Calculated properties

1. Cu2ScCrO4 in P-3m1: r2SCAN+U mean atoms-in-molecules (AIM) basin volume for Cu 15.3 Å3, mean atoms-in-molecules (AIM) basin volume for Sc 8.1 Å3, mean atoms-in-molecules (AIM) basin volume for Cr 8.2 Å3, mean atoms-in-molecules (AIM) basin volume for O 12.0 Å3
2. Sr3Zn2In in P4/mmm: DFT-r2SCAN mean atoms-in-molecules (AIM) basin volume for Sr 22.0 Å3, mean atoms-in-molecules (AIM) basin volume for Zn 37.1 Å3, mean atoms-in-molecules (AIM) basin volume for In 44.0 Å3